DFT results

Compound; Symmetry; Theory; E_inv (G0W0, negative for inverted bands) [eV]; Energy margin of the class assignment at the G0W0 level [eV]; Persistent inversion energy in the single-shot GW approximation [eV]
As1 Hg1 Na1; Cmcm, no. 63; G0W0@HSE06 with spin-orbit coupling; 2.02; 2.02; 2.02